Task: estimate the r2SCAN+rVV10 result for Hf-ended SrHfO3(101) with a TiN(001) overlayer (remark: this method failed a lab check: a work of adhesion's change between two substrates).
Answer: ideal work of separation (W_sep) 2.52 J/m2 and adhesion energy W_ad (capped at twice the metal's surface energy) 2.52 J/m2

Task: estimate the r2SCAN+rVV10 result for ZrS3(001) [P21/m] on a RbHoS2(10-14) [R-3m] substrate.
Answer: separation work 0.316 J/m2, shortest interatomic distance across the interface 3.33 Å and interface dipole barrier 0.272 eV

Task: estimate the r2SCAN+rVV10 result for P4/nmm SnO(001) on Pnnm RuP2(101).
Answer: separation work 1.13 J/m2, shortest interatomic distance across the interface 2.50 Å and interface dipole barrier -1.06 eV

Q: What does r2SCAN+rVV10 give for Li2S(110) [Fm-3m] on a Sr2Ta2O7(010) [Cmcm] substrate, coincidence cell 2?
A: The separation work is 0.570 J/m2, the shortest interatomic distance across the interface is 1.92 Å and the interface dipole barrier is 0.494 eV.

Q: What does r2SCAN+rVV10 give for Hf-ended SrHfO3(101) with an Ir(001) overlayer (remark: this method failed a lab check: a work of adhesion's change between two substrates)?
A: The ideal work of separation (W_sep) is 1.97 J/m2, the adhesion energy W_ad (capped at twice the metal's surface energy) is 1.97 J/m2 and the contact angle is 116 °.

Q: What does r2SCAN+rVV10 give for TiAl(110) [P4/mmm] on a MgSb2O6(100) [P42/mnm] substrate (remark: this method failed a lab check: work of separation)?
A: The separation work is 3.69 J/m2.

Q: What does r2SCAN+rVV10 give for Ar(100) [Fm-3m] on a SrSiO3(100) [C2/c] substrate, coincidence cell 2?
A: The separation work is 0.184 J/m2, the shortest interatomic distance across the interface is 3.24 Å and the interface dipole barrier is -0.0904 eV.

Task: estimate the r2SCAN+rVV10 result for AlTi4N3(0001) [P63/mmc] on a ZnTe(100) [F-43m] substrate (remark: this method failed a lab check: work of separation).
Answer: separation work 2.23 J/m2